Compound & Space group & Functional & Result \\
\hline
CoTaTi & Fddd & DFT (r2SCAN) & Ta quadrupolar coupling constant C$_Q$ (absolute value) 1353 MHz; highest Ta NQR frequency 266 MHz; Co-site V$_{zz}$ 3.01 ×10²¹ V/m²; Co-site field-gradient asymmetry parameter 0.38; Co quadrupolar coupling constant C$_Q$ (absolute value) 30.6 MHz; highest Co NQR frequency 6.46 MHz \\
GdBiV2O8 & I-4m2 & DFT (r2SCAN) & Bi quadrupolar coupling constant C$_Q$ (absolute value) 99.4 MHz; highest Bi NQR frequency 16.6 MHz \\